Computed values

| compound | symmetry | functional | result | expt. |
|---|---|---|---|---|
| AgSbO(SeO$_3$)$_2$ | Cmcm, No. 63 | r2SCAN+rVV10 shifted to the HSE06 gap | refractive index along the a axis at 589 nm 1.93; refractive index n along [010] at λ = 589 nm 2.10; refractive index along the c axis at 589 nm 2.09 | - |
| BaMgBiF | P4/nmm, No. 129 | r2SCAN+rVV10 shifted to the HSE06 gap | ordinary-ray index of refraction at a wavelength of 589 nm 3.38; refractive index along the c axis at 589 nm 3.08 | - |
| C$_8$H$_{20}$N$_{22}$O$_6$ | P-1, No. 2 | r2SCAN+rVV10 shifted to the HSE06 gap | index of refraction at 589 nm along a principal axis tilted 24° from a 1.64; RI at 589 nm (50° from the c axis) 1.74; RI at 589 nm (vibration direction 36° from b) 2.03 | - |
| MgSnN2 | Pna21 | r2SCAN shifted to the HSE06 gap | refractive index along the a axis at 589 nm 2.44; refractive index n along [010] at λ = 589 nm 2.41; refractive index along the c axis at 589 nm 2.49 | - |
| Sc$_2$S$_3$ | R-3, No. 148 | r2SCAN shifted to the HSE06 gap | ordinary-ray index of refraction at a wavelength of 589 nm 2.81; refractive index along the c axis at 589 nm 2.77 | - |
| K4ZrTe4 | P42/nmc | r2SCAN+rVV10 shifted to the HSE06 gap | ordinary-ray index of refraction at a wavelength of 589 nm 2.33; refractive index along the c axis at 589 nm 2.31 | - |
| NaSr2Cd2Sb3 | Pnma | r2SCAN+rVV10 shifted to the HSE06 gap | refractive index along the a axis at 589 nm 4.23; refractive index n along [010] at λ = 589 nm 4.09; refractive index along the c axis at 589 nm 4.16 | - |
| NaLiFeCl$_5$ | C2/c, No. 15 | r2SCAN+U+rVV10 shifted to the HSE06 gap | index of refraction at 589 nm along a principal axis tilted 20° from a 1.84; refractive index n along [010] at λ = 589 nm 1.86; RI at 589 nm (42° from the c axis) 1.91 | - |
| Sr$_3$TeS$_2$ | P-3m1, No. 164 | r2SCAN+rVV10 shifted to the HSE06 gap | ordinary-ray index of refraction at a wavelength of 589 nm 2.32; refractive index along the c axis at 589 nm 2.31 | - |
| CuCoS$_2$ | R-3m, No. 166 | r2SCAN shifted to the HSE06 gap | ordinary-ray index of refraction at a wavelength of 589 nm 3.66; refractive index along the c axis at 589 nm 3.67 | - |
| Na$_2$Si$_2$O$_5$ | P2$_1$/c, No. 14 | r2SCAN shifted to the HSE06 gap | refractive index (589 nm, nearly ⊥ ab plane) 1.49; index of refraction at 589 nm along a principal axis tilted 3° from a 1.49; refractive index n along [010] at λ = 589 nm 1.51 | refractive index = 1.515 (monoclinic, at 589 nm, greatest principal value) |
| Na$_2$PbOsO$_6$ | C2/m, No. 12 | r2SCAN shifted to the HSE06 gap | RI at 589 nm (54° from the c axis) 1.82; refractive index n along [010] at λ = 589 nm 2.21; index of refraction at 589 nm along a principal axis tilted 21° from a 2.33 | - |
| C$_{21}$H$_{13}$ClO | P-1, No. 2 | r2SCAN+rVV10 shifted to the HSE06 gap | index of refraction at 589 nm along a principal axis tilted 34° from a 1.71; RI at 589 nm (vibration direction 52° from b) 2.13; RI at 589 nm (30° from the c axis) 2.53 | - |
| MgPd$_3$O$_6$ | Cmmm, No. 65 | r2SCAN shifted to the HSE06 gap | refractive index along the a axis at 589 nm 3.61; refractive index n along [010] at λ = 589 nm 3.66; refractive index along the c axis at 589 nm 3.32 | - |
| RbYS2 | R-3m | r2SCAN+rVV10 shifted to the HSE06 gap | ordinary-ray index of refraction at a wavelength of 589 nm 2.25; refractive index along the c axis at 589 nm 2.16 | - |
| CuH2C10O4F12 | P-1 | r2SCAN+rVV10 shifted to the HSE06 gap | RI at 589 nm (vibration direction 43° from b) 1.43; RI at 589 nm (34° from the c axis) 1.68; index of refraction at 589 nm along a principal axis tilted 47° from a 1.74 | - |